DFT results

We ran rSCAN on BaB2HfO6 in R-3 and found that its cell volume (hexagonal axes, 30 atoms) is 385.5 Å³.
When Sr2CuFeO6 in Fm-3m, #225 is calculated with r²SCAN+rVV10, the cell volume (Z = 4) is 440.8 Å³ and the volume per atom is 11.02 Å³.
When ZnGa2GeN4 in I-42m, #121 is calculated with HSE06 hybrid DFT, the cell volume is 181.6 Å³, the number of formula units Z is 2 and the volume per atom is 11.35 Å³.
We ran DFT (PBEsol) on Fe4MnPdPt2Ni8 in Fmm2, #42 and found that its cell volume (64 atoms) is 751.1 Å³.
We ran HSE06 hybrid DFT on Gd3YO6 in Ia-3, #206 and found that its cell volume (80 atoms) is 1242 Å³ and its volume per atom is 15.52 Å³.
We ran DFT-LDA on CsRbMg2I6 in P-6m2 and found that its cell volume is 377.7 Å³, its number of formula units Z is 1 and its volume per atom is 37.77 Å³.
When Mg2HgZnS4 in P3m1 is calculated with DFT (PBEsol), the cell volume is 178.9 Å³, the number of atoms in the cell is 8 and the volume per atom is 22.36 Å³.
When Ca2HfNbSb4 in P2/m, #10 is calculated with MACE-MPA-0 (machine-learned potential), the cell volume (8 atoms) is 217.5 Å³.
We ran SevenNet-0+D3(BJ) (machine-learned potential) on MgMoN2 in P63/mmc and found that its cell volume is 77.42 Å³ and its number of atoms in the cell is 8.
When SrCaTe6 in P-4 is calculated with r²SCAN+SOC, the cell volume is 261.3 Å³, the number of atoms in the cell is 8 and the volume per atom is 32.66 Å³.
We ran r2SCAN meta-GGA on AgTlO2 in R-3m and found that its cell volume (hexagonal axes) is 195.8 Å³ and its number of formula units Z is 3.
When Sc5Co in P-1 is calculated with SevenNet-0 (machine-learned potential), the cell volume is 129.0 Å³ and the number of formula units Z is 1.
We ran vdW-DF2 on hauerite (manganese disulfide) and found that its cell volume is 239.0 Å³, its number of formula units Z is 4 and its volume per atom is 19.92 Å³.
We ran DFT (PBEsol) on Y2SbBi in R-3m, #166 and found that its cell volume (hexagonal axes) is 353.4 Å³, its number of atoms in the cell is 12 and its volume per atom is 29.45 Å³.
We ran r²SCAN+U on Fe2P2O7 in P21/c and found that its cell volume (22 atoms) is 244.0 Å³.
When Mo2WMn6Pt3 in C2/m, #12 is calculated with MACE-MPA-0 (machine-learned potential), the cell volume (24 atoms) is 336.4 Å³.
When Fr2PoBr2Cl4 in I4/mmm, #139 is calculated with r²SCAN+rVV10, the cell volume is 619.9 Å³ and the number of formula units Z is 2.
When Hg4Sn4PNAs6 in P1, #1 is calculated with SevenNet-0+D3(BJ) (machine-learned potential), the cell volume is 417.2 Å³ and the number of formula units Z is 1.
We ran DFT (PBEsol) on Sc3WO in Pm-3m, #221 and found that its cell volume (Z = 1) is 80.20 Å³.
We ran r²SCAN+rVV10 on RbCeP2S6 in P21/c, #14 and found that its cell volume (40 atoms) is 987.6 Å³.
We ran DFT (PBE) on Li8Ga3 in R-3m, #166 and found that its cell volume (hexagonal axes, Z = 3) is 524.0 Å³.
We ran DFT (PBEsol) on sodium chloride (NaCl) and found that its cell volume (8 atoms) is 174.6 Å³.
We ran DFT (PBEsol) on ζ-V4C3 and found that its cell volume (hexagonal axes) is 200.1 Å³ and its number of atoms in the cell is 21.
When potassium nitrite (KNO2) in Amm2, #38 is calculated with PBEsol+D3, the cell volume is 121.8 Å³ and the number of formula units Z is 2.